Formula & Symmetry & Method & Remark & Total magnetic moment [μB/formula unit] \\
\hline
YRbCl4 & P-1 & r2SCAN0 & - & 0.00 \\
V3Ni12Ga & P4/mmm & r²SCAN & - & 0.00 \\
CoPt & I41/amd & HSE & doubtful: the run may have ended in a false, metastable or unconverged electronic or spin state & 2.53 \\
TaSrLiO4 & P4/nmm & r²SCAN & - & 0.00 \\
NiCa2Si3 & Fmmm & GGA-PBEsol & - & 0.00 \\
RuV & Pmma & r²SCAN & - & 0.00 \\
Pt2YLa2 & P4/mbm & GGA-PBE & - & 0.00 \\
AgNiZr2F11 & C2/m & r²SCAN & another spin order may be lower & 2.00 \\
FeSb2 & Pnnm & GGA-PBEsol & other calculations of this phase find no net moment & 0.93 \\
PdHfCaLi & P4/nmm & GGA-PBEsol & - & 0.00 \\
Sn8Ir3Ru & Pm-3m & r²SCAN & - & 0.00 \\
AlSi2P & Pmm2 & r²SCAN & - & 0.00 \\
RuMn3TiP4 & Pnma & r2SCAN+rVV10 & - & 0.00 \\
NbTiO4 & P-4m2 & GGA-PBEsol & another spin order may be lower & 0.9 \\
Li4H & P-3m1 & r2SCAN+rVV10 & - & 0.00 \\
NiMo3C2 & P6_3/mmc & GGA-PBE & - & 0.00 \\
PdMn2O4 & Pbam & r²SCAN & - & 0.00 \\
MoCu3O6 & C2/c & r²SCAN & - & 0.00 \\
Pt3Fe & Pmmm & r²SCAN & - & 4.25 \\
Ge2SeS & P2_1 & r2SCAN+rVV10 & - & 0.00 \\
CaNaSb & P4/nmm & r2SCAN+rVV10 & - & 0.00 \\
Ba2Co2OS2F2 & I4/mmm & RPBE & another spin order may be lower & 5.72 \\
InSbS2 & Pc & r²SCAN & - & 0.00 \\
SrH2Cl4 & Fdd2 & r2SCAN+rVV10 & - & 0.00 \\
Cu2La7Ca2Sb9 & P-3 & GGA-PBE & - & 0.00 \\
orthorhombic SnZnN2 & Pna2_1 & r²SCAN & - & 0.00 \\
Sc2Ba3P4 & Pnma & r²SCAN & - & 0.00 \\
Y7Ca2As6 & P-3m1 & r²SCAN & - & 0.00 \\
MnCaF6 & R-3 & r2SCAN+U & - & 3.00 \\
K2Mn3O4 & Ibam & r2SCAN+rVV10 & - & 0.00 \\
Mo18O49 & P2/m & r2SCAN+U & the magnetic order is undecided & 4.34 \\
MoNbTi & P4/nmm & r²SCAN & - & 0.00 \\